DFT results

ordered InAs0.25P0.75 in Amm2, point defect V_As by HSE06 -> (+/-) thermodynamic transition level above the valence band edge 0.91 eV, (+/-) thermodynamic transition level below the conduction band edge 0.20 eV
double perovskite MoCaSr2O6, point defect Li_Sr by DD-RSH-CAM -> (+/0) thermodynamic transition level above the valence band edge 2.13 eV, donor ionization energy (+/0) 2.84 eV, acceptor ionization energy (0/-) 2.18 eV, (0/-) thermodynamic transition level below the conduction band edge 2.79 eV
Zn2TeSe in P3m1, N on Te's site by r²SCAN+rVV10 with HSE06 band edges -> acceptor ionization energy (0/-) 0.08 eV, (0/-) thermodynamic transition level below the conduction band edge 1.42 eV
BeSeO3·H2O in P212121, point defect Li_Be by DD-RSH-CAM -> (+/0) thermodynamic transition level above the valence band edge 2.06 eV, donor ionization energy (+/0) 6.84 eV, acceptor ionization energy (0/-) 2.47 eV, (0/-) thermodynamic transition level below the conduction band edge 6.43 eV
BeCd4Se5 in I-4, point defect Br_Se, site 2c at 0 0.5 0.25 by HSE06 -> (+/0) thermodynamic transition level above the valence band edge 1.95 eV, donor ionization energy (+/0) 0.02 eV
Ag2W2O7 in P-1, F on O's site, site 2i at 0.17 0.51 0.7 by r²SCAN with HSE06 band edges (remark: further charges may be stable) -> (+/0) thermodynamic transition level above the valence band edge 2.19 eV, donor ionization energy (+/0) 0.67 eV
C4H4BrN2NaO3 in C2/c, point defect V_C, site 8f at 0.21 0.05 0.67 by r²SCAN+rVV10 with HSE06 band edges -> (2+/0) thermodynamic transition level above the valence band edge 0.13 eV, (2+/0) thermodynamic transition level below the conduction band edge 4.34 eV, acceptor ionization energy (0/-) 4.36 eV, (0/-) thermodynamic transition level below the conduction band edge 0.11 eV
MoAl6Cd4O16 in I-43m, point defect V_O, site 24g at 0.14 0.14 0.57 by DD-RSH-CAM (remark: further charges may be stable) -> (2+/+) thermodynamic transition level above the valence band edge 4.68 eV, (2+/+) thermodynamic transition level below the conduction band edge 2.27 eV, (+/0) thermodynamic transition level above the valence band edge 4.88 eV, donor ionization energy (+/0) 2.07 eV
TaAlO4 in I41md, point defect W_Ta by DD-RSH-CAM -> (+/0) thermodynamic transition level above the valence band edge 3.09 eV, donor ionization energy (+/0) 2.46 eV
Li6NBr3 in Ibca, point defect Pm_Li, site 16f at 0.18 0.14 0.69 by r²SCAN with HSE06 band edges (remark: 4f levels left out) -> (2+/+) thermodynamic transition level above the valence band edge 2.25 eV, (2+/+) thermodynamic transition level below the conduction band edge 1.23 eV, (+/0) thermodynamic transition level above the valence band edge 3.07 eV, donor ionization energy (+/0) 0.42 eV, acceptor ionization energy (0/-) 3.47 eV, (0/-) thermodynamic transition level below the conduction band edge 0.02 eV
Rb4Th2P6Se18 in P-1, point defect V_Th, site 2i at 0.19 0.78 0.28 by r²SCAN+rVV10 with HSE06 band edges (remark: further charges may be stable) -> acceptor ionization energy (0/-) 1.01 eV, (0/-) thermodynamic transition level below the conduction band edge 1.32 eV, (-/2-) thermodynamic transition level above the valence band edge 1.11 eV, (-/2-) thermodynamic transition level below the conduction band edge 1.22 eV
ordered W0.5Mo0.5S2 in Cmm2, point defect V_Mo by r²SCAN+rVV10 with HSE06 band edges (remark: further charges may be stable) -> acceptor ionization energy (0/-) 0.40 eV, (0/-) thermodynamic transition level below the conduction band edge 1.13 eV, (-/2-) thermodynamic transition level above the valence band edge 0.89 eV, (-/2-) thermodynamic transition level below the conduction band edge 0.64 eV, (2-/3-) thermodynamic transition level above the valence band edge 1.38 eV, (2-/3-) thermodynamic transition level below the conduction band edge 0.16 eV
NbAlBaO5 in C2/c, point defect W_Nb by HSE06 -> (+/0) thermodynamic transition level above the valence band edge 3.53 eV, donor ionization energy (+/0) 0.95 eV, acceptor ionization energy (0/-) 3.98 eV, (0/-) thermodynamic transition level below the conduction band edge 0.50 eV
amorphous W25O75, point defect H_O, mean over sites by HSE06 (remark: this method failed its lab check; a learned potential made the glass; the carrier often lies away from the defect) -> acceptor ionization energy (0/-) 3.44 eV, (0/-) thermodynamic transition level below the conduction band edge 0.33 eV, (+/-) thermodynamic transition level above the valence band edge 3.44 eV, (+/-) thermodynamic transition level below the conduction band edge 0.33 eV
Al2CS in I-42d, point defect F_S by r²SCAN with HSE06 band edges -> (+/0) thermodynamic transition level above the valence band edge 2.48 eV, donor ionization energy (+/0) 0.05 eV
BaGeTeO6 in P312, point defect Cr_Te by r²SCAN with HSE06 band edges -> (-/2-) thermodynamic transition level above the valence band edge 3.90 eV, (-/2-) thermodynamic transition level below the conduction band edge 1.12 eV, (2-/4-) thermodynamic transition level above the valence band edge 4.79 eV, (2-/4-) thermodynamic transition level below the conduction band edge 0.23 eV
K2ThSeS2 in C2/m, S vacancy by DD-RSH-CAM (remark: further charges may be stable) -> (2+/+) thermodynamic transition level above the valence band edge 2.77 eV, (2+/+) thermodynamic transition level below the conduction band edge 1.70 eV, (+/0) thermodynamic transition level above the valence band edge 3.64 eV, donor ionization energy (+/0) 0.83 eV
chalcopyrite MgGeAs2, point defect O_As by HSE06 -> (+/0) thermodynamic transition level above the valence band edge 0.10 eV, donor ionization energy (+/0) 1.42 eV, acceptor ionization energy (0/-) 0.76 eV, (0/-) thermodynamic transition level below the conduction band edge 0.76 eV
amorphous Si42.86N57.14, point defect Bi_Si, mean over sites by HSE06 (remark: this method failed its lab check in oxides; a learned potential made the glass) -> (+/0) thermodynamic transition level above the valence band edge 0.80 eV, donor ionization energy (+/0) 3.41 eV, acceptor ionization energy (0/-) 1.24 eV, (0/-) thermodynamic transition level below the conduction band edge 2.97 eV, (+/-) thermodynamic transition level above the valence band edge 1.02 eV, (+/-) thermodynamic transition level below the conduction band edge 3.19 eV
Rh2O3(II)-type Ga2O3, point defect H_i by r²SCAN with HSE06 band edges -> (+/0) thermodynamic transition level above the valence band edge 4.28 eV, donor ionization energy (+/0) 0.01 eV
zinc-blende ZnS, point defect Al_Zn by HSE06 (remark: further charges may be stable) -> (+/0) thermodynamic transition level above the valence band edge 3.33 eV, donor ionization energy (+/0) 0.04 eV; vs expt.: ZnS (zinc blende, F-43m): defect level below the conduction band 0.18 eV (single crystal, for Al, donor, heavily doped, carrier density vs temperature)
double perovskite MgLa2GeO6, point defect V_Ge by r²SCAN with HSE06 band edges (remark: further charges may be stable) -> (0/2-) thermodynamic transition level above the valence band edge 1.58 eV, (0/2-) thermodynamic transition level below the conduction band edge 4.41 eV, (2-/3-) thermodynamic transition level above the valence band edge 1.66 eV, (2-/3-) thermodynamic transition level below the conduction band edge 4.34 eV, (3-/4-) thermodynamic transition level above the valence band edge 1.80 eV, (3-/4-) thermodynamic transition level below the conduction band edge 4.20 eV
Ba2InTaO6 in Fm-3m, Ba vacancy by HSE06 -> (0/2-) thermodynamic transition level above the valence band edge 0.56 eV, (0/2-) thermodynamic transition level below the conduction band edge 5.32 eV
T2-Al2MgC2, point defect V_Al by r²SCAN with HSE06 band edges -> (2-/3-) thermodynamic transition level above the valence band edge 1.09 eV, (2-/3-) thermodynamic transition level below the conduction band edge 1.40 eV